With DFT-PBEsol, we obtain for Ge<sub>3</sub>Pb<sub>3</sub>C<sub>2</sub> (#25) a cell volume of 168.4 Å³ and a number of formula units Z of 1.

With PET-OMAD-S (machine-learned potential), we obtain for Ca<sub>3</sub>Hg<sub>2</sub>AsP<sub>3</sub> (#8) a cell volume of 392.5 Å³ and a number of formula units Z of 2.